Within SevenNet-0 (machine-learned potential), AuIn3Sb2Te2 [P-4m2] is found to have a volume of the conventional unit cell (Z = 1) of 286.5 Å³. stannite Cu2MnGeTe4 was studied in r2SCAN meta-GGA, where its volume of the conventional unit cell equals 446.1 Å³ and its number of atoms in the cell equals 16. RhIrCu2 [P4/nmm] was studied in r2SCAN meta-GGA, where its volume of the conventional unit cell (Z = 2) equals 101.8 Å³ and its volume per atom equals 12.73 Å³. Pb3Sn2Se5 [C2/m] was studied in DFT (PBEsol), where its volume of the conventional unit cell equals 551.2 Å³ and its number of formula units Z equals 2. Within r2SCAN meta-GGA, ScAgHfS4 [Imma] is found to have a volume of the conventional unit cell (28 atoms) of 611.1 Å³. NiCo [P2/m] was studied in r2SCAN meta-GGA, where its volume of the conventional unit cell equals 127.2 Å³ and its number of atoms in the cell equals 12. Within r2SCAN meta-GGA, SnPo2 [P-3m1] is found to have a volume of the conventional unit cell of 103.1 Å³ and a number of atoms in the cell of 3. KLiTa2O6 [R32] was studied in PET-MAD-S 1.6+D3(BJ) (machine-learned potential), where its volume of the conventional unit cell (hexagonal axes) equals 357.4 Å³ and its number of atoms in the cell equals 30. LuBiSe3 [C2/m] was studied in r2SCAN+rVV10, where its volume of the conventional unit cell (Z = 4) equals 576.8 Å³. Within r2SCAN-L, zinc blende SnC [F-43m] is found to have a volume of the conventional unit cell of 129.7 Å³ and a number of atoms in the cell of 8. Hf4AgZnAl2Ga4 [P-1] was studied in DFT (PBEsol), where its volume of the conventional unit cell equals 200.4 Å³ and its number of formula units Z equals 1. Zr2SnN [P6_3/mmc] was studied in r2SCAN meta-GGA, where its volume of the conventional unit cell (8 atoms) equals 138.4 Å³ and its volume per atom equals 17.30 Å³. CaMnSi [P4/nmm] was studied in MACE-MPA-0 (machine-learned potential), where its volume of the conventional unit cell equals 119.7 Å³ and its number of atoms in the cell equals 6. CuS2Cl [P21/c] was studied in r2SCAN+rVV10, where its volume of the conventional unit cell (16 atoms) equals 342.1 Å³. Within AM05, TiGe2O6 [C222] is found to have a volume of the conventional unit cell (Z = 2) of 319.2 Å³. CuF3 [R-3c] was studied in r2SCAN meta-GGA, where its volume of the conventional unit cell (hexagonal axes, Z = 6) equals 265.4 Å³. Within DFT (PBEsol), MoCo3 [I4/mmm] is found to have a volume of the conventional unit cell (Z = 2) of 89.64 Å³ and a volume per atom of 11.20 Å³. YMn12B6 [R-3m] was studied in DFT (PBE), where its volume of the conventional unit cell (hexagonal axes, 57 atoms) equals 587.7 Å³ and its volume per atom equals 10.31 Å³. Within SevenNet-l3i5 (machine-learned potential), InGa2Al2P5 [C222] is found to have a volume of the conventional unit cell of 874.9 Å³, a number of formula units Z of 4 and a volume per atom of 21.87 Å³. Fe3Co4Si [Cmmm] was studied in MACE-MPA-0 (machine-learned potential), where its volume of the conventional unit cell (16 atoms) equals 181.2 Å³. Within vdW-DF-cx, La3CuGeSe7 [P6_3] is found to have a volume of the conventional unit cell of 599.0 Å³ and a number of formula units Z of 2. Within DFT-LDA, MgRhSb [F-43m] is found to have a volume of the conventional unit cell (Z = 4) of 229.6 Å³. NbCu [Cmcm] was studied in r2SCAN meta-GGA, where its volume of the conventional unit cell equals 118.6 Å³ and its number of formula units Z equals 4. SnSiGe2 [P-4m2] was studied in r2SCAN meta-GGA, where its volume of the conventional unit cell (4 atoms) equals 99.13 Å³.